Computed values

Q: What does TASK give for CsPbBiF6 (P312) (remark: doubtful)?
A: The directionally averaged hole effective mass (harmonic mean) is 2.835 mₑ.